With r²SCAN+rVV10, we obtain for BaGa2I4 (C2/m) a ΔE_f of -1.0 eV/atom. With DFT (r2SCAN), we obtain for SrLaRu2Ge2 (P4mm) a ΔE_f of -0.6 eV/atom. Calculations on CdHg8MgSe8Te2 (C2) with SOGGA11 yield a ΔE_f of -0.4 eV/atom. With DFT (r2SCAN), we obtain for BaMnGe2S6 (C2/c) a ΔE_f of -1.0 eV/atom. With r²SCAN+U+rVV10, we obtain for Cs3TlV2Cl9 (C2/m) a ΔE_f of -1.8 eV/atom. With DFT-PBEsol, we obtain for FeV2Si2 (P4/mbm) a ΔE_f of -0.5 eV/atom. Calculations on BaGa2S6Si (P1) with HSE06+D3 yield a ΔE_f of -1.2 eV/atom. With DFT (r2SCAN), we obtain for Co2In2IrSc5 (P4/mbm) a ΔE_f of -0.5 eV/atom.